DFT results

Tb2MgPt2 (#127), neutral V_{Tb} by DFT-r2SCAN (remark: 4f moments left out) -> M_tot(with vacancy) − M_tot(pristine) 0.00 μB
MnPt5Au2 (#139) by r2SCAN + spin-orbit coupling -> spin magnetization μ₀M 0.51 T